DFT results

| Compound | Symmetry | Case | Theory | Result |
|---|---|---|---|---|
| Rb5UO6 | No. 12 | - | DFT-r2SCAN | mean atoms-in-molecules (AIM) basin volume for Rb 26.4 Å3; mean atoms-in-molecules (AIM) basin volume for U 14.2 Å3; mean atoms-in-molecules (AIM) basin volume for O 17.1 Å3 |
| La3CdAlS7 | No. 173 | - | DFT-r2SCAN | B0 58 GPa |
| CuMgSnS4 | No. 74 | - | DFT-r2SCAN | modulus of rigidity (G) 26.9 GPa; Young's modulus 71.9 GPa; negative ratio of transverse to axial strain 0.34; crystal density 4.00 g/cm3; bulk modulus 73.2 GPa; universal elastic anisotropy index 0.15 |
| Ag2BeSiS4 | No. 82 | - | DFT-r2SCAN | relative change in cell parameter a (%) for a relative volume change of 1% 0.26; % change in c per 1% change in cell volume 0.48 |
| CsTlPbF6 | P312 | - | DFT-HSE06 | theoretical smallest direct gap 4.68 eV; theoretical band gap with SOC 4.57 eV; theoretical direct band gap with SOC 4.58 eV |
| (BF3)(CF4)2(ClO2F) | P1 | gap: G0W0 | the Bethe-Salpeter equation (on r2SCAN's bands) | BSE-calculated electron–hole binding energy of the lowest-lying spin-singlet exciton 4.939 eV; energy of the first bright exciton relative to the lowest singlet exciton 2809 meV; energy of the first non-dark singlet exciton relative to the lowest singlet 0.000 meV; total oscillator strength f_tot of the first bright exciton 0.19 per nm³; f_osc (first bright exciton, optimal polarization) 0.6 per nm³; E(S1) − E(T1) 1348.3 meV |
| Ti2PdCu3Al2 | No. 115 | - | DFT-r2SCAN | Pd quadrupolar coupling magnitude 13.8 MHz; Pd NQR frequency ν_NQR (highest line) 4.15 MHz; EFG tensor eigenvalue Vzz for Al -0.40 ×10²¹ V/m²; Al-site field-gradient asymmetry parameter 0.76; Al quadrupolar coupling magnitude 1.42 MHz; Al NQR frequency ν_NQR (highest line) 0.390 MHz |
| TlIrF6 | No. 166 | - | DFT-r2SCAN | hole eff. mass (ab plane) 5.8 m_e; effective mass of holes in the c direction 3.3 m_e |
| C10H10ClNO3 | No. 4 | - | r2SCAN+rVV10 | single-crystal elastic constant C11 17.3 GPa; single-crystal elastic constant C12 11.8 GPa; single-crystal elastic constant C13 10.6 GPa; single-crystal elastic constant C22 36.2 GPa; single-crystal elastic constant C23 14.0 GPa; single-crystal elastic constant C33 16.0 GPa |
| Ca2VO4 | No. 14 | - | r2SCAN+U | single-crystal elastic constant C46 -11.9 GPa |
| MnOSe | No. 62 | evaluated at temperature T = 300 K | r2SCAN+rVV10 | median heat-carrier MFP 120 nm; thermal-conductivity-weighted median phonon group velocity 3.1 km/s; τ_median of heat-conducting phonons 31 ps |
| Tl2Cu2ThTe4 | No. 12 | - | r2SCAN+SOC | valence-band spin splitting 0.00 meV; valence-band spin-splitting coefficient α 0.00 eV Å; energy separation of the spin-split conduction bands 0.00 meV; spin-splitting coefficient αCB 0.00 eV Å |